First-principles data

compound  symmetry  system  theory  result
orthorhombic Ba-Mg-Au-Ga compound BaMgAuGa2  Imm2, #44  -  r2SCAN  absorption cross section per particle volume (C_abs/V) for a small sphere immersed in water, 400 to 700 nm 16 μm²/μm³; absorption cross section per particle volume (C_abs/V) for a small sphere immersed in water, 700 to 1350 nm 5.8 μm²/μm³
orthorhombic cadmium diphosphide  -  Cd 3d photoelectron line, reference: cadmium, in space group 194  r2SCAN  E_B measured from E_VBM 404.49 eV; core-level shift -0.71 eV; initial-state CLS -1.31 eV; core-level shift due to final-state effects 0.59 eV